DFT results

Ag(111) bonded to GaN(11−20) (wurtzite type) by r²SCAN+rVV10 -> spacing 2.19 Å
PtAu [R-3m] by HSE06 (remark: doubtful: it includes the strain energy of another functional's geometry) -> formation energy 0.02 eV per atom